Crystal  Space group  Functional  Result
rock-salt AgBr  Fm-3m  DFT-LDA  volume of the conventional unit cell 173.0 Å³; number of formula units Z 4
AsN9  P21/c  HSE06+D3  unit cell volume 574.4 Å³; number of atoms in the cell 40
ScYB4  Pmmm  r²SCAN  unit cell volume 66.84 Å³; number of atoms in the cell 6; volume per atom 11.14 Å³
Hf2N2Te  P-3m1  GGA-PBEsol  conventional cell volume 80.00 Å³; number of formula units Z 1; volume per atom 16.00 Å³